Calculated properties

At the r2SCAN level, cubic Ga1 Mg3 Pd2 (space group Fd-3m) shows a λ at the reflectance dip of 740 nm and a reflectivity at the dip wavelength of 58 %.
At the r2SCAN level, cubic Cu3 O1 Zr3 (space group Fd-3m) shows a λ at the reflectance dip of 400 nm and a reflectivity at the dip wavelength of 41 %.
According to r2SCAN, ScMg3Pt12 (space group P4/mmm) has a λ at the reflectance dip of 610 nm and a reflectivity at the dip wavelength of 55 %.
At the r2SCAN level, monoclinic Fe3 Ir1 (space group P2/m) shows a λ at the reflectance dip of 410 nm and a reflectivity at the dip wavelength of 51 %.
At the r2SCAN level, Rh8PdPt2 (space group C2/m) shows a λ at the reflectance dip of 410 nm and a reflectivity at the dip wavelength of 75 %.
At the r2SCAN level, cubic Ga1 Mg1 Pt1 Zr1 (space group F-43m) shows a λ at the reflectance dip of 440 nm and a reflectivity at the dip wavelength of 42 %.
At the r2SCAN level, orthorhombic Ca3 Ge7 Pd2 (space group Cmmm) shows a λ at the reflectance dip of 400 nm and a reflectivity at the dip wavelength of 49 %.
According to r2SCAN, tetragonal Mn2 Ti1 V1 (space group P4/mmm) has a λ at the reflectance dip of 520 nm and a reflectivity at the dip wavelength of 46 %.